Calculated properties

[DFT-r2SCAN] AgInSnS₄ (Imma), neutral V_In: net moment change per monovacancy (ΔM_vac) = 0.00 Bohr magnetons
[r2SCAN+rVV10] Y(SH)₂Cl (P2₁/m), neutral V_Y (remark: unsure): net moment change per monovacancy (ΔM_vac) = 0.00 Bohr magnetons
[DFT-r2SCAN] Cs₂Pd₃S₄ (Fmmm), neutral V_S: net moment change per monovacancy (ΔM_vac) = 0.00 Bohr magnetons
[DFT-r2SCAN] SmHO (F4̄3m), neutral V_O (remark: 4f moments left out): net moment change per monovacancy (ΔM_vac) = 0.00 Bohr magnetons